Task: estimate the HSEsol+SOC result for intermetallic Au7Ni2 [#162] (-0.5% strain applied along the [1-100] axis).
Answer: theoretical band gap 0.00 eV

Task: estimate the r²SCAN+SOC result for intermetallic CaMnAl4 [#51].
Answer: magnetic anisotropy constant 0.013 MJ/m³, magnetic hardness parameter 0.48, bound on the energy product 14 kJ/m³ and spin magnetisation 0.26 T

Task: estimate the r²SCAN+rVV10 result for the tantalum selenide Ta5Se2 [#139].
Answer: shear modulus 47 GPa and Young's modulus 120 GPa

Q: What does RPA@r²SCAN give for VNbMoP3 [R3]?
A: The energy of formation is -0.84 eV per atom.